Calculations on Zn2Ni3La (Cmmm) with DFT-r2SCAN yield a D(E) averaged from about 0.2 eV below to about 0.2 eV above EF of 0.612 states/eV per atom, a direction-averaged ωp of 4.207 eV and a ρ × λ (directional average) of 12.02 10⁻¹⁶ Ω m².
Calculations on InAuAg2 (P4/mmm) (same cell size and shape as Pd2AuIn) with DFT (LDA) yield a D(E) averaged from about 0.2 eV below to about 0.2 eV above EF of 0.263 states/eV per atom and a Fermi velocity averaged over the Fermi surface of 12.15 10⁵ m/s.
With DFT-r2SCAN, we obtain for an AlRu2Ti(110) slab (P4/mmm) (thickness t = 6.4 Å) a D(E) averaged from about 0.2 eV below to about 0.2 eV above EF of 0.803 states/eV per atom.
With DFT (LDA), we obtain for Sc2TiRh3 (P4/mmm) a D(E) averaged from about 0.2 eV below to about 0.2 eV above EF of 0.693 states/eV per atom.
With DFT (LDA), we obtain for CrFeSe2 (P-4m2) (remark: not the ground state) a D(E) averaged from about 0.2 eV below to about 0.2 eV above EF of 0.566 states/eV per atom, a Fermi velocity averaged over the Fermi surface of 2.606 10⁵ m/s, a spin polarisation near the Fermi level of -8.82 % and a largest atomic spin magnetic moment of 1.705 μ_B.
With r2SCAN+rVV10, we obtain for GaAlNi (Amm2) a D(E) averaged from about 0.2 eV below to about 0.2 eV above EF of 0.359 states/eV per atom.
Calculations on CaSc2Rh3 (P4/mmm) (on the lattice of CaSc2Pt3) with DFT-r2SCAN yield a D(E) averaged from about 0.2 eV below to about 0.2 eV above EF of 0.378 states/eV per atom.
Calculations on Sc2PBi (P63/mmc) (at p = 2 GPa) with DFT-r2SCAN yield a D(E) averaged from about 0.2 eV below to about 0.2 eV above EF of 0.448 states/eV per atom.
Calculations on a Pd4PtMg(100) slab (Cmmm) (thickness t = 3.9 Å) with r2SCAN+SOC yield a D(E) averaged from about 0.2 eV below to about 0.2 eV above EF of 1.140 states/eV per atom.
Calculations on V2PtS6 (C2/m) ([010] axis strained uniaxially by -2%) with r2SCAN+D3(BJ) yield a D(E) averaged from about 0.2 eV below to about 0.2 eV above EF of 0.165 states/eV per atom, a strain energy Es of 3.564 meV/atom and a tension-positive uniaxial stress of -3.338 GPa.
With HSEsol, we obtain for MgHf4Zn (P4/mmm) a D(E) averaged from about 0.2 eV below to about 0.2 eV above EF of 0.579 states/eV per atom.
With DFT-HSE06, we obtain for Ti2As (P-62m) (remark: doubtful: the average over energy may be far from the value at the Fermi level itself, and can even change the other way) a D(E) averaged from about 0.2 eV below to about 0.2 eV above EF of 0.649 states/eV per atom.
With DFT-PBEsol, we obtain for NiAgPt2Si4 (Pm) ((001) in-plane biaxial strain of +3%, no out-of-plane cell relaxation) a D(E) averaged from about 0.2 eV below to about 0.2 eV above EF of 0.337 states/eV per atom, a strain energy Es of 25.52 meV/atom and a direction-averaged in-plane stress σip (positive for tension) of 8.679 GPa.
Calculations on PtPdF6 (R-3) with SG4 yield a D(E) averaged from about 0.2 eV below to about 0.2 eV above EF of 1.114 states/eV per atom.
With TPSS, we obtain for NbSnBa2O6 (Fm-3m) a D(E) averaged from about 0.2 eV below to about 0.2 eV above EF of 0.185 states/eV per atom.
With SCAN, we obtain for NiLi7 (Fm-3m) a D(E) averaged from about 0.2 eV below to about 0.2 eV above EF of 0.412 states/eV per atom.
With DFT-HSE06, we obtain for a body-centered cubic Ta(001) slab (thickness t = 4.9 Å) a D(E) averaged from about 0.2 eV below to about 0.2 eV above EF of 0.688 states/eV per atom.
Calculations on GaRhV6 (Pm-3) with DFT-r2SCAN yield a D(E) averaged from about 0.2 eV below to about 0.2 eV above EF of 0.974 states/eV per atom.
With WC, we obtain for a Ga3PtRu2(010) slab (Cmmm) (thickness t = 12.7 Å) a D(E) averaged from about 0.2 eV below to about 0.2 eV above EF of 0.455 states/eV per atom.
With DFT-PBEsol, we obtain for the (010) surface of VNiGe (Pnma) (7.2 Å film) a D(E) averaged from about 0.2 eV below to about 0.2 eV above EF of 0.875 states/eV per atom, a spin polarisation near the Fermi level of 22.76 % and a largest atomic spin magnetic moment of 1.552 μ_B.
Calculations on a Sn2Mg2Sr(100) slab (P4/nmm) (thickness t = 4.7 Å) with r2SCAN+rVV10 (remark: doubtful) yield a D(E) averaged from about 0.2 eV below to about 0.2 eV above EF of 0.332 states/eV per atom.
Calculations on an AuHf4S8(001) slab (F-43m) (thickness t = 5.2 Å) with MS-PBEl yield a D(E) averaged from about 0.2 eV below to about 0.2 eV above EF of 0.480 states/eV per atom.
With DFT (LDA), we obtain for the (10-10) surface of Ag5Se (P-62m) (13.1 Å film) (remark: doubtful) a D(E) averaged from about 0.2 eV below to about 0.2 eV above EF of 0.316 states/eV per atom.
With WC, we obtain for Co2BaSi (Pmmn) a D(E) averaged from about 0.2 eV below to about 0.2 eV above EF of 1.011 states/eV per atom, a spin polarisation near the Fermi level of -36.19 % and a largest atomic spin magnetic moment of 1.238 μ_B.